Au$_6$GaGe (space group P$\bar{1}$, #2); r2SCAN meta-GGA; formation energy 0.04 eV/atom
Li2MgSiS4 (space group I-4); DFT (PBEsol); formation energy -1.18 eV/atom